Simulation summary

Crystal, Symmetry, System, Functional, Highest power factor normalised by the relaxation time at room temperature [×10¹⁰ W/(m K² s)], Highest power factor normalised by the relaxation time at 600 K [×10¹⁰ W/(m K² s)], Highest power factor normalised by the relaxation time at 900 K [×10¹⁰ W/(m K² s)]
BaAgAuSiTe4, #5, p-type transport, HSE06 + SOC, 3.3, 8.6, 14